Calculated properties

Compound	Space group	Method	Energy of formation [eV per atom]
C₉H₂₁Cl₂N₃OPt	P-1	r2SCAN+rVV10	-0.30
AlYN₂	P3m1	PET-OMat-S (machine-learned potential)	-1.27